* hexagonal YNi3Cu2 (P6/mmm, no. 191): vdW-DF3-opt2 unit cell volume (Z = 1) 81.77 Å³
* full-Heusler GdPd2Bi: PBE unit cell volume (16 atoms) 340.6 Å³, volume per atom 21.29 Å³
* L12 ScPt3 (Pm-3m): PBEsol unit cell volume (4 atoms) 61.76 Å³
* orthorhombic RhPtAl (Pnma, no. 62): r2SCAN unit cell volume (12 atoms) 168.2 Å³, volume per atom 14.02 Å³